Compound  Space group  Case  Theory  Result
SrCu4Ag  F-43m  -  DFT (r2SCAN)  unscreened plasma energy of free electrons 4.59 eV; lowest plasmon 9.40 eV; plasmonic quality −ε1/ε2 at 633 nm 0.54; sunlight absorbed by an opaque piece 34 %; daylight through a 10 nm film 33 %; mean interband ε2 from 800 to 2500 nm 36
Ca2CoAl4Ge2  I4/mmm  -  DFT (r2SCAN)  plasma energy (a) 3.5 eV; plasma energy (c) 1.7 eV
1T-platinum diselenide  -  negative charge carriers (e⁻)  HSE06+SOC  Seebeck coefficient at 600 K (doping 1e+18 per cm³) -113 μV/K; Seebeck coefficient at 600 K (doping 1e+19 per cm³) -136 μV/K; Seebeck coefficient at 600 K (doping 1e+20 per cm³) -207 μV/K; Seebeck coefficient at 600 K (doping 1e+21 per cm³) -129 μV/K
TlCdFe2Cl8  P1  -  r2SCAN+U+rVV10  electron density of states mass 10 m_e; effective density of conduction states at 300 K 8.2e+20 per cm³; distance to the next conduction band of its spin 0.04 eV; distance to the conduction bottom of the other spin 1.97 eV; hole mass 16 m_e; hole density of states mass 7.3 m_e
GaAl2Te3  C2/m  holes  r2SCAN+SOC  highest power factor over relaxation time (300 K) 7.2 ×10¹⁰ W/(m K² s); highest power factor over relaxation time (600 K) 16 ×10¹⁰ W/(m K² s); highest power factor over relaxation time (900 K) 25 ×10¹⁰ W/(m K² s)
tetragonal LaOBr(001)/cubic Lu2O3(110) interface  -  -  r2SCAN+rVV10 with HSE06 band edges  valence offset (film less substrate) -1.71 eV; conduction offset (film less substrate) -2.40 eV
Sr2Rh3CuAs4  P-4m2  -  DFT (r2SCAN)  energy of formation -0.76 eV/atom
LaCrAl11  C2/m  -  DFT (r2SCAN)  volume 17.3 Å³/atom